{"compound": "BaSBr", "space_group": "C2/m", "method": "DFT-HSE06", "mass density [g/cm³]": 3.914, "avg. NN distance rNN [Å]": 2.806, "lattice parameter a [Å]": 7.447, "cell parameter along the b axis [Å]": 7.028, "length of lattice vector c [Å]": 8.124, "angle β between the conventional lattice vectors a and c [degrees]": 95.70}
{"compound": "SrIr₃Si₂", "space_group": "P6/mmm", "method": "DFT-r2SCAN", "5d orbital population per Ir atom (occupied states)": 8.2, "iridium 5d band centre (filled states only, Fermi level at zero) [eV]": -3.03, "3p orbital population per Si atom (occupied states)": 2.8, "silicon 3p band centre (filled states only, Fermi level at zero) [eV]": -4.59}
{"compound": "CuIn", "space_group": "P6₃/mmc", "method": "TM", "volume [Å³/atom]": 18.1}
{"compound": "Sr₂Pt₇Al₁₂", "space_group": "P6̄", "method": "DFT-r2SCAN", "reflection dip wavelength λ_dip [nm]": 400, "reflectance at the dip [%]": 43}